We ran r2SCAN0 on tetragonal strontium calcium copper oxide (Sr4Ca11CuO16) in No. 139 and found that its unit-cell volume is 915.8 Å³ and its number of atoms in the cell is 64.
When orthorhombic indium gallium aluminum antimonide (InGa2AlSb4) in No. 38 is calculated with r2SCAN, the cell volume V is 488.6 Å³ and the number of formula units Z is 2.
When BaFeTeO6 in P312 is calculated with r2SCAN+U, the unit cell volume (9 atoms) is 134.5 Å³ and the volume per atom is 14.95 Å³.
We ran r2SCAN+SOC on hexagonal Si3Sb4 in No. 176 and found that its unit cell volume is 453.3 Å³, its number of formula units Z is 2 and its volume per atom is 32.38 Å³.